Calculated properties

ordered ZnTe0.5Se0.5 [P-4m2] / r2SCAN meta-GGA / electronic permittivity by r2SCAN: 7.18